First-principles data

Task: estimate the DFT (r2SCAN) result for YMgSe₂ (R3m, #160).
Answer: energy above hull (E_hull) 72 meV/atom, E_coh per atom 4.42 eV/atom, total density of states (TDOS) at E_F 0.08 per eV per atom, bare Sommerfeld coefficient 0.80 mJ/(mol K²) and ρ 4.99 g/cc

Q: What does DFT (r2SCAN) give for La₂Pd₃CuSi₄ (P4̄m2, #115)?
A: The energy above hull (E_hull) is 31 meV/atom, the E_coh per atom is 5.11 eV/atom, the total density of states (TDOS) at E_F is 0.38 per eV per atom, the bare Sommerfeld coefficient is 9.0 mJ/(mol K²) and the ρ is 7.09 g/cc.

Task: estimate the DFT (r2SCAN) result for ScRh2Si (I4/mmm).
Answer: energy above hull (E_hull) 69 meV/atom, E_coh per atom 5.90 eV/atom, total density of states (TDOS) at E_F 0.27 per eV per atom, bare Sommerfeld coefficient 2.52 mJ/(mol K²) and ρ 8.08 g/cc

Task: estimate the DFT (r2SCAN) result for Ag₂SbTeSe₄ (C2/c, #15).
Answer: energy above hull (E_hull) 62 meV/atom, E_coh per atom 2.68 eV/atom, total density of states (TDOS) at E_F 0.36 per eV per atom, bare Sommerfeld coefficient 6.80 mJ/(mol K²), ρ 6.68 g/cc and formation energy with SOC -0.088 eV/atom

Task: estimate the DFT (r2SCAN) result for Ba₂AgZnSn₂ (P6̄m2, #187).
Answer: energy above hull (E_hull) 24 meV/atom, E_coh per atom 3.07 eV/atom, total density of states (TDOS) at E_F 0.39 per eV per atom, bare Sommerfeld coefficient 5.52 mJ/(mol K²), ρ 5.84 g/cc and formation energy with SOC -0.588 eV/atom

Task: estimate the r²SCAN+rVV10 result for Rb₃Ce₂HgS₆ (C2/m, #12).
Answer: energy above hull (E_hull) 45 meV/atom, E_coh per atom 4.16 eV/atom, total density of states (TDOS) at E_F 0.90 per eV per atom, bare Sommerfeld coefficient 25.4 mJ/(mol K²), ρ 4.52 g/cc and formation energy with SOC -1.626 eV/atom

Task: estimate the DFT (r2SCAN) result for HfNiRh₄Zn₂ (P4/mmm, #123).
Answer: energy above hull (E_hull) 46 meV/atom, E_coh per atom 5.02 eV/atom, total density of states (TDOS) at E_F 0.18 per eV per atom, bare Sommerfeld coefficient 3.44 mJ/(mol K²), ρ 11.57 g/cc and formation energy with SOC -0.559 eV/atom

Q: What does DFT (r2SCAN) give for Zr6O (P-31m)?
A: The energy above hull (E_hull) is 15 meV/atom, the E_coh per atom is 6.14 eV/atom, the total density of states (TDOS) at E_F is 0.57 per eV per atom, the bare Sommerfeld coefficient is 9.38 mJ/(mol K²) and the ρ is 6.53 g/cc.

Q: What does r²SCAN+rVV10 give for ZrTeS (P6₃mc, #186)?
A: The energy above hull (E_hull) is 10 meV/atom, the E_coh per atom is 5.27 eV/atom, the total density of states (TDOS) at E_F is 0.04 per eV per atom, the bare Sommerfeld coefficient is 0.30 mJ/(mol K²), the ρ is 5.10 g/cc and the formation energy with SOC is -1.414 eV/atom.

Task: estimate the DFT (r2SCAN) result for BaCa₂Pd₂ (C2/m, #12).
Answer: energy above hull (E_hull) 77 meV/atom, E_coh per atom 3.39 eV/atom, total density of states (TDOS) at E_F 0.49 per eV per atom, bare Sommerfeld coefficient 5.70 mJ/(mol K²) and ρ 4.61 g/cc

Task: estimate the DFT (r2SCAN) result for SrAg2Zn9 (R-3m).
Answer: energy above hull (E_hull) 76 meV/atom, E_coh per atom 1.86 eV/atom, total density of states (TDOS) at E_F 0.21 per eV per atom, bare Sommerfeld coefficient 6.0 mJ/(mol K²) and ρ 7.54 g/cc

Q: What does DFT (r2SCAN) give for NdCu₄Al₈ (I4/mmm, #139)?
A: The energy above hull (E_hull) is 0.0 meV/atom, the total density of states (TDOS) at E_F is 0.24 per eV per atom, the bare Sommerfeld coefficient is 7.4 mJ/(mol K²) and the ρ is 5.15 g/cc.

Task: estimate the DFT (r2SCAN) result for YPd9Zn2 (P4/mmm).
Answer: energy above hull (E_hull) 47 meV/atom, E_coh per atom 4.15 eV/atom, total density of states (TDOS) at E_F 0.94 per eV per atom, bare Sommerfeld coefficient 26.5 mJ/(mol K²) and ρ 10.55 g/cc

Q: What does DFT (r2SCAN) give for Zr₅Pb₃O (P6₃/mcm, #193)?
A: The energy above hull (E_hull) is 39 meV/atom, the E_coh per atom is 5.32 eV/atom, the total density of states (TDOS) at E_F is 0.60 per eV per atom, the bare Sommerfeld coefficient is 12.78 mJ/(mol K²), the ρ is 9.84 g/cc and the formation energy with SOC is -0.918 eV/atom.

Task: estimate the DFT (r2SCAN) result for LaAu₃Ga₇ (R3̄c, #167).
Answer: energy above hull (E_hull) 11 meV/atom, E_coh per atom 3.54 eV/atom, total density of states (TDOS) at E_F 0.20 per eV per atom, bare Sommerfeld coefficient 5.2 mJ/(mol K²), ρ 9.80 g/cc and formation energy with SOC -0.465 eV/atom

Task: estimate the DFT (r2SCAN) result for BaCuZn2 (R3m).
Answer: energy above hull (E_hull) 7 meV/atom, E_coh per atom 2.41 eV/atom, total density of states (TDOS) at E_F 0.52 per eV per atom, bare Sommerfeld coefficient 4.88 mJ/(mol K²) and ρ 5.87 g/cc

Task: estimate the DFT (r2SCAN) result for K2HfZr2S6 (C2/m).
Answer: energy above hull (E_hull) 0.0 meV/atom, E_coh per atom 5.20 eV/atom, total density of states (TDOS) at E_F 0.37 per eV per atom, bare Sommerfeld coefficient 9.6 mJ/(mol K²), ρ 3.94 g/cc and formation energy with SOC -1.820 eV/atom

Task: estimate the DFT (r2SCAN) result for MgPd₈As₂ (Cm, #8).
Answer: energy above hull (E_hull) 58 meV/atom, E_coh per atom 4.07 eV/atom, total density of states (TDOS) at E_F 0.38 per eV per atom, bare Sommerfeld coefficient 9.8 mJ/(mol K²) and ρ 9.95 g/cc

Task: estimate the DFT (r2SCAN) result for Ni₂InP (Pmmn, #59).
Answer: energy above hull (E_hull) 0.0 meV/atom, E_coh per atom 4.20 eV/atom, total density of states (TDOS) at E_F 0.39 per eV per atom, bare Sommerfeld coefficient 3.68 mJ/(mol K²) and ρ 7.59 g/cc

Task: estimate the DFT (r2SCAN) result for Y3PdAg2In3 (P-62m).
Answer: energy above hull (E_hull) 2 meV/atom, E_coh per atom 3.91 eV/atom, total density of states (TDOS) at E_F 0.49 per eV per atom, bare Sommerfeld coefficient 10.35 mJ/(mol K²) and ρ 7.59 g/cc

Q: What does DFT (r2SCAN) give for LaMnRhP₂ (I4̄m2, #119)?
A: The energy above hull (E_hull) is 70 meV/atom, the E_coh per atom is 4.99 eV/atom, the total density of states (TDOS) at E_F is 0.55 per eV per atom, the bare Sommerfeld coefficient is 6.50 mJ/(mol K²) and the ρ is 6.67 g/cc.

Task: estimate the r²SCAN+U result for SrAlCr2O8 (Cm).
Answer: energy above hull (E_hull) 98 meV/atom, total density of states (TDOS) at E_F 0.42 per eV per atom, bare Sommerfeld coefficient 11.9 mJ/(mol K²) and ρ 3.52 g/cc

Q: What does r²SCAN+rVV10 give for CrSe₂ (P3̄m1, #164)?
A: The energy above hull (E_hull) is 43 meV/atom, the E_coh per atom is 3.70 eV/atom, the total density of states (TDOS) at E_F is 0.49 per eV per atom, the bare Sommerfeld coefficient is 3.51 mJ/(mol K²) and the ρ is 5.74 g/cc.

Q: What does DFT (r2SCAN) give for La₃CuGa₁₀ (Pmmm, #47)?
A: The energy above hull (E_hull) is 3 meV/atom, the E_coh per atom is 3.76 eV/atom, the total density of states (TDOS) at E_F is 0.31 per eV per atom, the bare Sommerfeld coefficient is 10.2 mJ/(mol K²) and the ρ is 6.73 g/cc.